First-principles data

When Ta2VSnSe8 in P3m1 is calculated with r2SCAN+rVV10, the unit cell volume (12 atoms) is 277.7 Å³.
When hcp Au in P6_3/mmc is calculated with LDA, the cell volume V is 33.76 Å³, the number of atoms in the cell is 2 and the volume per atom is 16.88 Å³.
We ran r²SCAN on GaAlS3 in R3c and found that its unit cell volume (hexagonal axes, 30 atoms) is 529.7 Å³ and its volume per atom is 17.66 Å³.
We ran PBEsol on VCrSnC in P-3m1 and found that its unit cell volume (8 atoms) is 102.8 Å³.
When CdHgZn2Se4 in P3m1 is calculated with PBEsol, the cell volume is 203.4 Å³ and the number of formula units Z is 1.
When polar orthorhombic HfO2 in Pca2_1 is calculated with MACE-MPA-0 (machine-learned potential), the cell volume V (12 atoms) is 134.9 Å³.
We ran PBEsol on LaPtCu2 in R3m and found that its unit cell volume (hexagonal axes) is 226.8 Å³ and its number of formula units Z is 3.
When Tl4Al4P4Sb3As in P3m1 is calculated with r²SCAN, the volume of the unit cell is 434.9 Å³ and the number of atoms in the cell is 16.
When Ba4Pt in Pm-3m is calculated with HISS, the volume of the conventional unit cell (Z = 1) is 265.9 Å³ and the volume per atom is 53.19 Å³.
When tetragonal SiS2 is calculated with optB86b-vdW, the unit cell volume (12 atoms) is 259.0 Å³ and the volume per atom is 21.58 Å³.
When HfNbPtSe6 in P3m1 is calculated with r2SCAN+rVV10, the volume of the unit cell is 208.2 Å³, the number of formula units Z is 1 and the volume per atom is 23.13 Å³.
We ran r2SCAN+SOC on Rb2ZrCl4Br2 in C2/m and found that its volume of the unit cell is 567.3 Å³ and its number of atoms in the cell is 18.
We ran HISS+SOC on NaBiOTe in P4/nmm and found that its cell volume is 177.5 Å³ and its number of atoms in the cell is 8.
We ran r²SCAN on Sr3Pd4P4 in Immm and found that its unit cell volume (Z = 2) is 437.1 Å³ and its volume per atom is 19.87 Å³.
We ran MS-B86bl on ScAlPAs in R3m and found that its unit cell volume (hexagonal axes, Z = 6) is 601.7 Å³ and its volume per atom is 25.07 Å³.
When Hf2TiC3 in P-3m1 is calculated with r²SCAN, the unit cell volume (Z = 1) is 70.36 Å³ and the volume per atom is 11.73 Å³.